DFT results

Formula	Symmetry	Functional	Remark	p-type doping limit above the VBM [eV]
double perovskite NaCa2IO6	-	r2SCAN with HSE06 band edges	only lower bounds	2.20
Se2S	C2	r2SCAN+rVV10 with HSE06 band edges	-	-0.58